{"formula": "CuAt", "sg": "F-43m", "xc": "HSE06+D3", "volume of the unit cell (Z = 4) [Å³]": 234.3}
{"formula": "cuprite-type argentous oxide", "xc": "WC", "unit cell volume [Å³]": 104.8, "number of formula units Z": 2}
{"formula": "MnCuZn6", "sg": "P4/mmm", "xc": "r²SCAN", "volume of the unit cell [Å³]": 108.1, "number of formula units Z": 1, "volume per atom [Å³]": 13.52}
{"formula": "BaLaGaTiO6", "sg": "F-43m", "xc": "r2SCANh", "volume of the unit cell [Å³]": 485.2, "number of formula units Z": 4}
{"formula": "Ti4Fe7Ge6", "sg": "Im-3m", "xc": "r²SCAN", "volume of the conventional unit cell (34 atoms) [Å³]": 466.1}
{"formula": "wurtzite indium(III) arsenide", "sg": "P63mc", "xc": "r2SCAN+rVV10+SOC", "cell volume [Å³]": 112.4, "number of formula units Z": 2, "volume per atom [Å³]": 28.09}
{"formula": "Ca2Mg(NO3)6·12H2O", "sg": "R-3", "xc": "r2SCAN+rVV10", "unit cell volume (hexagonal axes, Z = 3) [Å³]": 1754, "volume per atom [Å³]": 9.280}
{"formula": "Sr2ZrTi2O8", "sg": "C2", "xc": "r²SCAN", "conventional cell volume [Å³]": 655.2, "number of atoms in the cell": 52}
{"formula": "FeNiSi", "sg": "P63/mmc", "xc": "HSE", "remark": "doubtful", "unit-cell volume (6 atoms) [Å³]": 69.16}
{"formula": "CuAu-type copper gallium disulfide", "xc": "OFR2", "volume of the conventional unit cell [Å³]": 73.18, "number of formula units Z": 1}
{"formula": "strontium polonide", "sg": "Fm-3m", "xc": "r2SCAN+rVV10", "cell volume V (Z = 4) [Å³]": 316.0, "volume per atom [Å³]": 39.50}
{"formula": "cadmium polonide", "sg": "F-43m", "xc": "r2SCAN+rVV10", "unit cell volume [Å³]": 301.5, "number of formula units Z": 4, "volume per atom [Å³]": 37.69}
{"formula": "Mg2Pd2In3", "sg": "C2/m", "xc": "GGA-PBEsol", "volume of the conventional unit cell [Å³]": 279.6, "number of atoms in the cell": 14}
{"formula": "YAgHfS4", "sg": "Imma", "xc": "r²SCAN", "unit cell volume [Å³]": 656.3, "number of formula units Z": 4}
{"formula": "Ge3STe2", "sg": "Cm", "xc": "r²SCAN", "conventional cell volume (12 atoms) [Å³]": 311.8}
{"formula": "B20 RuGe", "sg": "P213", "xc": "GGA-PBEsol", "volume of the unit cell (Z = 4) [Å³]": 112.6, "volume per atom [Å³]": 14.08}
{"formula": "NaPuO(AsO4)", "sg": "C2/c", "xc": "r²SCAN", "unit cell volume (32 atoms) [Å³]": 488.0}
{"formula": "Ca2In2O5", "sg": "Ima2", "xc": "GGA-PBEsol", "unit-cell volume [Å³]": 505.3, "number of atoms in the cell": 36}
{"formula": "AlIn3Ga4P6Sb2", "sg": "Pm", "xc": "PET-OMAD-S (machine-learned potential)", "cell volume [Å³]": 385.3, "number of formula units Z": 1, "volume per atom [Å³]": 24.08}
{"formula": "TaV6Mo2", "sg": "C2/m", "xc": "r²SCAN", "volume of the unit cell [Å³]": 258.3, "number of formula units Z": 2}
{"formula": "LaCo2Ga5", "sg": "Immm", "xc": "r2SCAN+rVV10", "cell volume (16 atoms) [Å³]": 265.4}
{"formula": "MgCuO2", "sg": "P4mm", "xc": "rev-vdW-DF2", "unit-cell volume [Å³]": 160.0, "number of formula units Z": 3}
{"formula": "KMnPuS3", "sg": "Cmcm", "xc": "r2SCAN+rVV10", "conventional cell volume [Å³]": 608.9, "number of atoms in the cell": 24}
{"formula": "GeSi5", "sg": "I-4m2", "xc": "LAK", "unit cell volume (12 atoms) [Å³]": 251.2, "volume per atom [Å³]": 20.93}